| Crystal | Space group | Theory | Result |
|---|---|---|---|
| La2PNSe4 | No. 4 | r²SCAN+rVV10 | unit cell volume (Z = 10) 1875 Å³ |
| silver scandium selenide (AgScSe2) | No. 160 | r²SCAN+rVV10 | conventional cell volume (hexagonal axes, 12 atoms) 281.0 Å³ |
| Te3Se | No. 229 | LAK | cell volume 249.7 Å³; number of formula units Z 2; volume per atom 31.21 Å³ |
| LaNiAl | C2/m | r²SCAN | volume of the conventional unit cell (Z = 4) 250.6 Å³; volume per atom 20.88 Å³ |
| vanadium tin selenide (VSnSe4) | No. 156 | PBE+D3(BJ) | volume of the unit cell (6 atoms) 135.5 Å³ |
| KGaGeSeS3 | No. 1 | SevenNet-l3i5 (machine-learned potential) | unit cell volume (Z = 1) 203.5 Å³ |
| AlPS4 | I222 | PET-OMat-S+D3(BJ) (machine-learned potential) | unit-cell volume (12 atoms) 282.7 Å³; volume per atom 23.55 Å³ |
| europium sulfide (EuS3) | No. 41 | r²SCAN+rVV10 | volume of the unit cell 368.3 Å³; number of atoms in the cell 16 |